Computed values

triclinic CsCuSb2Cl8 [No. 2] | r2SCAN+rVV10 | conventional cell volume: 355.8 Å³ | number of formula units Z: 1 | volume per atom: 29.65 Å³
trigonal ZrNbN2 [No. 156] | PET-OMAD-S (machine-learned potential) | conventional cell volume: 133.3 Å³ | number of atoms in the cell: 12
hexagonal Ca3Ag5 [No. 189] | r2SCAN | conventional cell volume: 191.3 Å³ | number of formula units Z: 1
hexagonal PbGe3 [No. 186] | PET-MAD-S 1.6 (machine-learned potential) | conventional cell volume (8 atoms): 220.9 Å³